Calculated properties

| Compound | Space group | Method | Result |
|---|---|---|---|
| zinc tetrafluoroborate | C2/c | r2SCAN+rVV10 | main component V_zz of the EFG tensor at Zn 1.54 ×10²¹ V/m²; EFG asymmetry parameter η at the Zn site 0.89; Zn quadrupolar coupling constant C_Q (absolute value) 4.55 MHz; frequency of the uppermost Zn NQR line 1.23 MHz; main component V_zz of the EFG tensor at B -0.84 ×10²¹ V/m²; EFG asymmetry parameter η at the B site 0.17 |
| SrMg₂ZnSi | I4mm | DFT-r2SCAN | main component V_zz of the EFG tensor at Sr 3.47 ×10²¹ V/m²; EFG asymmetry parameter η at the Sr site 0.00; Sr quadrupolar coupling constant C_Q (absolute value) 25.6 MHz; frequency of the uppermost Sr NQR line 4.27 MHz; main component V_zz of the EFG tensor at Mg 0.89 ×10²¹ V/m²; EFG asymmetry parameter η at the Mg site 0.54 |